First-principles data

compound & space group & case & functional & remark & result \\
\hline
AgInSe2 & P3m1 & - & r²SCAN+rVV10 & - & real part of the dielectric function at 633 nm 8.0; Im(ε) at 633 nm 2.0 \\
Mg2HgSeTe2 & Cm & - & DFT-PBEsol & - & lowest ω_opt(Γ) (< 0 if imaginary) 31.96 cm-1 \\
columbite-type MgV2O6 & Pbcn & vanadium antisite on the Mg site & DFT-HSE06 & - & ε(-/2-) − E_v 3.34 eV; E_c − ε(-/2-) 0.22 eV \\
Y2IrCu3Ge4 & P-4m2 & - & DFT-r2SCAN & metallic, and in good metals electrons carry most of the heat & bulk/shear modulus ratio 3.33; longitudinal sound velocity v_L 4.51 km/s; sound velocity v_T (shear mode) 2.09 km/s; average sound velocity 2.35 km/s; Debye temp. 272 K; lower limit of lattice thermal conductivity 0.73 W/(m·K) \\
La3GdO4Cl4 & Pmm2 & - & DFT-r2SCAN & - & average gadolinium spin moment with its induced spin polarisation included 7 Bohr magnetons \\
AgCrSnSe2S2 & Imm2 & - & DFT-r2SCAN & - & largest magnetic moment from the spin density integrated over an atomic sphere 2.81 Bohr magnetons; total energy of the lowest non-AM ordering minus that of the lowest AM ordering -26 meV per magnetic atom \\
AcRuCoO6 & P-31m & - & DFT-PBEsol & doubtful & relative energy vs. P312 ordering 38.85 meV/atom \\
Ba2AlP2 & Cmc21 & - & DFT-PBEsol & - & formation energy -0.9 eV/atom \\